Computed values

GW (G₀W₀@HSE06) run on Ag4C4N4Te3S (Pm) finished: strong optical absorption onset E_onset at 10 μm⁻¹ = 3.997 eV, power reflection coefficient at 589 nm = 12.97 %, RI at 589 nm = 2.126, RI at 193 nm = 2.197, Im(ñ) at 193 nm = 1.441
optB86b-vdW run on Al6NP4As (P3m1) finished: strong optical absorption onset E_onset at 10 μm⁻¹ = 3.295 eV, power reflection coefficient at 589 nm = 27.95 %, RI at 589 nm = 3.237, Im(ñ) at 589 nm = 0.133, RI at 193 nm = 1.558, Im(ñ) at 193 nm = 2.695